crystal, space group, system, method, remark, result, experiment
YCd, Pm-3m, -, PET-OMAD-S (machine-learned potential), -, direction-averaged CLTE at room temperature 14.24 ppm/°C; mean Gruneisen parameter ⟨γ⟩ (300 K) 1.529; constant-pressure heat capacity at room temperature 49.84 J/(mol K); entropy at 298.15 K 91.64 J/(mol K), -
In2BPSb2, I-4m2, -, PET-OMAD-S (machine-learned potential), "doubtful: differences from other cells or methods may come from unequal k-meshes, smearings or other settings", direction-averaged CLTE at room temperature 4.237 ppm/°C; mean Gruneisen parameter ⟨γ⟩ (300 K) 0.534; entropy at 298.15 K 206.52 J/(mol K), -
Ag, Fm-3m, -, DFT (PBEsol), -, direction-averaged CLTE at room temperature 16.82 ppm/°C; mean Gruneisen parameter ⟨γ⟩ (300 K) 2.449; constant-pressure heat capacity at room temperature 25.34 J/(mol K); entropy at 298.15 K 41.30 J/(mol K), "linear thermal expansion coefficient = 20 10⁻⁶/K (cubic, 298 K), Grüneisen parameter = 2.4 (fcc, 298 K, from expansion, compressibility and heat capacity), heat capacity = 24.8 J/(mol K) (normal conditions), standard entropy = 42.55 J/(mol K) (native silver, 298 K)"
Ba2SrAl3Ge3H3, R3, -, DFT (PBEsol), -, direction-averaged CLTE at room temperature 12.99 ppm/°C; mean Gruneisen parameter ⟨γ⟩ (300 K) 1.184; constant-pressure heat capacity at room temperature 229.6 J/(mol K); entropy at 298.15 K 319.4 J/(mol K), -
MgZn3O4, Pm-3m, -, DFT (PBEsol), -, direction-averaged CLTE at room temperature 12.87 ppm/°C; mean Gruneisen parameter ⟨γ⟩ (300 K) 1.943; constant-pressure heat capacity at room temperature 170.96 J/(mol K); entropy at 298.15 K 170.96 J/(mol K), -
rock-salt TaC, -, P = 4 GPa, DFT (PBEsol), -, direction-averaged CLTE at room temperature 4.945 ppm/°C; mean Gruneisen parameter ⟨γ⟩ (300 K) 1.921; constant-pressure heat capacity at room temperature 36.92 J/(mol K); entropy at 298.15 K 40.64 J/(mol K), "TaC (Fm-3m) at ambient pressure: linear thermal expansion coefficient = 6.29 10⁻⁶/K (293 to 1373 K), heat capacity = 8.76 cal/(mol K) (298.15 K, low-temperature calorimetry), standard entropy = 10.1 cal/(mol K) (298 K)"
ordered Mg0.5Cd0.5Te, Cm, -, PET-OMAD-S (machine-learned potential), -, direction-averaged CLTE at room temperature 4.509 ppm/°C; mean Gruneisen parameter ⟨γ⟩ (300 K) 0.430; constant-pressure heat capacity at room temperature 47.94 J/(mol K); entropy at 298.15 K 87.44 J/(mol K), -
rock-salt SrS, Fm-3m, at 4 GPa, DFT (PBE), -, direction-averaged CLTE at room temperature 10.24 ppm/°C; mean Gruneisen parameter ⟨γ⟩ (300 K) 1.330; constant-pressure heat capacity at room temperature 47.50 J/(mol K); entropy at 298.15 K 65.22 J/(mol K), "SrS (Fm-3m) at ambient pressure: heat capacity = 48.7 J/(mol K) (298 K), standard entropy = 16.3 cal/(mol K) (298.15 K, low-temperature calorimetry); SrS (rock salt, Fm-3m) at ambient pressure: linear thermal expansion coefficient = 14 10⁻⁶/K (298 K)"